First-principles data

DFT (r2SCAN) run on Pd2Pt9Au (P4/mmm) finished: states at the Fermi level per eV per atom of its element (Pd 4d) = 1.74, states at the Fermi level per eV per atom of its element (Pt 5d) = 1.54, states at the Fermi level per eV per atom of its element (Au 5d) = 0.39
DFT (r2SCAN) run on Gd3Ni5Al19 (Cmcm) finished: states at the Fermi level per eV per atom of its element (Gd 5d) = 0.42, states at the Fermi level per eV per atom of its element (Gd 4f) = 0.041, states at the Fermi level per eV per atom of its element (Ni 3d) = 0.18, states at the Fermi level per eV per atom of its element (Al 3p) = 0.17
DFT (r2SCAN) run on Mg3AuZn2 (P4/mmm) finished: states at the Fermi level per eV per atom of its element (Au 5d) = 0.043, states at the Fermi level per eV per atom of its element (Zn 3d) = 0.004
DFT (r2SCAN) run on YMnCo3B (P6/mmm) finished: states at the Fermi level per eV per atom of its element (Y 4d) = 0.31, states at the Fermi level per eV per atom of its element (Mn 3d) = 0.34, states at the Fermi level per eV per atom of its element (Co 3d) = 0.85, states at the Fermi level per eV per atom of its element (B 2p) = 0.14
DFT (r2SCAN) run on Ba2Pt6GaSn (C2/m) finished: states at the Fermi level per eV per atom of its element (Ba 5d) = 0.14, states at the Fermi level per eV per atom of its element (Pt 5d) = 0.22, states at the Fermi level per eV per atom of its element (Ga 4s) = 0.065, states at the Fermi level per eV per atom of its element (Ga 4p) = 0.29, states at the Fermi level per eV per atom of its element (Sn 5s) = 0.059, states at the Fermi level per eV per atom of its element (Sn 5p) = 0.33
DFT (r2SCAN) run on MgGa5Al (P4/mmm) finished: states at the Fermi level per eV per atom of its element (Ga 4s) = 0.095, states at the Fermi level per eV per atom of its element (Ga 4p) = 0.27, states at the Fermi level per eV per atom of its element (Al 3p) = 0.20
r2SCAN+rVV10 run on InSe (Pmmn) finished: states at the Fermi level per eV per atom of its element (In 5s) = 0.11, states at the Fermi level per eV per atom of its element (In 5p) = 0.065, states at the Fermi level per eV per atom of its element (Se 4p) = 0.086
DFT (r2SCAN) run on ZrMoB3 (Cmcm) finished: states at the Fermi level per eV per atom of its element (Zr 4d) = 0.29, states at the Fermi level per eV per atom of its element (Mo 4d) = 0.67, states at the Fermi level per eV per atom of its element (B 2p) = 0.071
DFT (r2SCAN) run on BaCa2Pt9 (R-3m) finished: states at the Fermi level per eV per atom of its element (Ba 5d) = 0.17, states at the Fermi level per eV per atom of its element (Ca 3d) = 0.082, states at the Fermi level per eV per atom of its element (Pt 5d) = 0.47
DFT (r2SCAN) run on Ba2AgZn4Si3 (P-4m2) finished: states at the Fermi level per eV per atom of its element (Ba 5d) = 0.56, states at the Fermi level per eV per atom of its element (Ag 4d) = 0.027, states at the Fermi level per eV per atom of its element (Zn 3d) = 0.008, states at the Fermi level per eV per atom of its element (Si 3p) = 0.25
DFT (r2SCAN) run on Sc4TiPt5 (P4/mmm) finished: states at the Fermi level per eV per atom of its element (Sc 3d) = 0.64, states at the Fermi level per eV per atom of its element (Ti 3d) = 1.79, states at the Fermi level per eV per atom of its element (Pt 5d) = 0.30
DFT (r2SCAN) run on YSc2Ni (Pnma) finished: states at the Fermi level per eV per atom of its element (Y 4d) = 0.67, states at the Fermi level per eV per atom of its element (Sc 3d) = 0.67, states at the Fermi level per eV per atom of its element (Ni 3d) = 0.18
DFT (r2SCAN) run on La2ScSi2 (P4/mbm) finished: states at the Fermi level per eV per atom of its element (La 5d) = 0.67, states at the Fermi level per eV per atom of its element (La 4f) = 0.061, states at the Fermi level per eV per atom of its element (Sc 3d) = 1.02, states at the Fermi level per eV per atom of its element (Si 3p) = 0.16
DFT (r2SCAN) run on Y2CoIr (Fm-3m) finished: states at the Fermi level per eV per atom of its element (Y 4d) = 0.25, states at the Fermi level per eV per atom of its element (Co 3d) = 0.13, states at the Fermi level per eV per atom of its element (Ir 5d) = 0.22
DFT (r2SCAN) run on EuRuGe (P4/nmm) finished: states at the Fermi level per eV per atom of its element (Eu 5d) = 0.36, states at the Fermi level per eV per atom of its element (Eu 4f) = 0.68, states at the Fermi level per eV per atom of its element (Ru 4d) = 0.47, states at the Fermi level per eV per atom of its element (Ge 4s) = 0.014, states at the Fermi level per eV per atom of its element (Ge 4p) = 0.22
r2SCAN+rVV10 run on FrAmSe4 (P4/nbm) finished: states at the Fermi level per eV per atom of its element (Am 6d) = 0.10, states at the Fermi level per eV per atom of its element (Am 5f) = 1.55, states at the Fermi level per eV per atom of its element (Se 4p) = 0.16